{"compound": "monoclinic CuF₂", "method": "PBEsol+U", "highest infrared-active longitudinal optical mode frequency [cm^-1]": 584}
{"compound": "La2ZnSe4", "space_group": "Fd-3m", "method": "r²SCAN and r²SCAN+rVV10", "highest infrared-active longitudinal optical mode frequency [cm^-1]": 215}
{"compound": "orthorhombic Cd4 O1 S3", "space_group": "Pmn2₁", "method": "DFT (r2SCAN)", "highest infrared-active longitudinal optical mode frequency [cm^-1]": 433}
{"compound": "monoclinic ordered CaTe₀.₇₅S₀.₂₅", "space_group": "P2/c", "method": "r²SCAN and r²SCAN+rVV10", "highest infrared-active longitudinal optical mode frequency [cm^-1]": 265}
{"compound": "BaAgAuSnSe4", "space_group": "C2", "method": "r²SCAN and r²SCAN+rVV10", "highest infrared-active longitudinal optical mode frequency [cm^-1]": 248}
{"compound": "V2O3", "space_group": "C2/c", "method": "PBEsol+U", "highest infrared-active longitudinal optical mode frequency [cm^-1]": 691}
{"compound": "Th3P4-type Th₃As₄", "method": "r²SCAN and r²SCAN+rVV10", "highest infrared-active longitudinal optical mode frequency [cm^-1]": 202}